{"formula": "Cu2PuI8", "sg": "C2/m, No. 12", "xc": "r²SCAN+U+rVV10", "enthalpy of formation [eV per atom]": -0.61}
{"formula": "Na3NdTm2Te6", "sg": "C2/m", "xc": "DFT-HSE06", "remark": "4f levels left out", "computed minimum direct band gap [eV]": 2.43, "computed E_g^SOC [eV]": 1.48, "computed E_g^dir (with SOC) [eV]": 2.30}
{"formula": "Mo2GaC", "sg": "C2/m, No. 12", "xc": "DFT-HSE06", "remark": "without LO-TO splitting", "highest phonon wavenumber at q = 0 (without LO–TO splitting) [cm⁻¹]": 648}
{"formula": "AlTeSe4", "sg": "P2/m, No. 10", "xc": "r²SCAN+rVV10", "mean atoms-in-molecules (AIM) charge on Al [e]": 2.23, "mean atoms-in-molecules (AIM) charge on Te [e]": 0.92, "mean atoms-in-molecules (AIM) charge on Se [e]": -0.79}
{"formula": "TiNb3C3", "sg": "R3m, No. 160", "xc": "rMS-RPBEl", "remark": "doubtful: it includes the strain energy of another functional's geometry", "enthalpy of formation [eV per atom]": -0.62}
{"formula": "NiPt3", "sg": "Cmmm, No. 65", "xc": "DFT-r2SCAN", "plasma frequency ω_p [eV]": 6.92, "square root of the mean-square Fermi velocity [×10⁵ m/s]": 5.47, "figure of merit ρ_0λ [×10⁻¹⁶ Ω m²]": 6.36, "minimum plasma frequency [eV]": 6.48, "largest intraband plasma frequency [eV]": 7.56, "ρλ product along the best axis [×10⁻¹⁶ Ω m²]": 5.59}
{"formula": "MgTe6O13", "sg": "R-3, No. 148", "xc": "DFT-r2SCAN", "constant-volume specific heat (Cv, 298 K) [J/(g K)]": 0.393}
{"formula": "a-Ge16Te22Se62", "xc": "r²SCAN+rVV10", "remark": "a learned potential made the glass; this method failed its lab check; its conductivities tend to be low", "κ_AF at 600 K [W m-1 K-1]": 0.132}
{"formula": "C14H15N5O4", "sg": "P-1, No. 2", "xc": "r²SCAN+rVV10", "N 2p orbital occupancy per atom": 3.1, "occupied N 2p band center relative to the valence band maximum [eV]": -6.25}
{"formula": "Cd0.4375Mg0.5625S0.875Se0.125/CdxMg1−xS (x = 0.4375) heterojunction, strained to GaAs (001)", "xc": "HSE06+SOC", "conduction band lineup (Cd0.4375Mg0.5625S measured from Cd0.4375Mg0.5625S0.875Se0.125) [eV]": 0.027, "valence band lineup (Cd0.4375Mg0.5625S0.875Se0.125 measured from Cd0.4375Mg0.5625S) [eV]": 0.162, "computed band gap of Cd0.4375Mg0.5625S0.875Se0.125 [eV]": 3.067, "computed band gap of Cd0.4375Mg0.5625S [eV]": 3.256}
{"formula": "Ba2SrB6O12", "sg": "R-3c", "case": "holes", "xc": "r²SCAN+SOC", "S (900 K, doping 1e+18 cm⁻³) [μV K⁻¹]": 776, "S (900 K, doping 1e+19 cm⁻³) [μV K⁻¹]": 578, "S (900 K, doping 1e+20 cm⁻³) [μV K⁻¹]": 379, "S (900 K, doping 1e+21 cm⁻³) [μV K⁻¹]": 176}
{"formula": "MgLi2GeS4", "sg": "I-42m, No. 121", "case": "at the lattice parameters of MgLi2SnS4", "xc": "DFT-r2SCAN", "bulk elastic modulus [GPa]": 33}
{"formula": "C23H30O9", "sg": "P1", "xc": "r²SCAN+rVV10", "electron effective mass [m₀]": 48.00}
{"formula": "(TaxRu1−x)2O5 (x = 0.75)", "sg": "C2/c, No. 15", "case": "configurationally random alloy", "xc": "DFT-r2SCAN", "enthalpy of formation [eV per atom]": -2.55}
{"formula": "NiPtZn2", "sg": "Fm-3m, No. 225", "xc": "DFT-r2SCAN", "average volume of nickel atoms by Bader partitioning [Å^3]": 11.9, "average volume of platinum atoms by Bader partitioning [Å^3]": 19.1, "average volume of zinc atoms by Bader partitioning [Å^3]": 10.5}
{"formula": "Sb2Se", "sg": "Cmm2, No. 35", "xc": "r²SCAN+rVV10", "principal EFG component V_zz at the Se site [×10²¹ V/m²]": 17.7, "EFG asymmetry parameter η at the Se site": 0.24}